First-principles data

Hf5ZrC3N3 [Cm, no. 8]; PET-MAD-S 1.6 (machine-learned potential); cell volume: 291.8 Å³; number of formula units Z: 2
ErPt2 [Fd-3m]; PET-OMat (a learned potential that was trained on PBE), at its own relaxed structure and not DFT's; cell volume (24 atoms): 447.8 Å³; volume per atom: 18.66 Å³